DFT results

crystal  symmetry  theory  cell volume V (116 atoms) [Å³]
Sn3Ni20C6  Fm-3m  GGA-PBE  1184